DFT results

| Crystal | Symmetry | Method | Result |
|---|---|---|---|
| LaSc2Cu9 | P6_3/mmc, hexagonal | r²SCAN | volume of the conventional unit cell 362.9 Å³; number of formula units Z 2 |
| β-Li2SO4 | - | SevenNet-l3i5 (machine-learned potential) | unit cell volume 345.3 Å³; number of formula units Z 4 |
| LaMgAl4 | F-43m, cubic | r²SCAN | cell volume V 500.4 Å³; number of atoms in the cell 24 |
| Ag2FeSnS4 | Fmm2 | HSE06 | unit cell volume (Z = 4) 747.6 Å³ |